DFT results

Calculations on CoCuGa3 (P3m1, #156) with r²SCAN yield a unit-cell volume (5 atoms) of 69.85 Å³.

With HSE06, we obtain for MoRuCoSi3 (Pmm2) a unit-cell volume of 85.91 Å³ and a number of formula units Z of 1.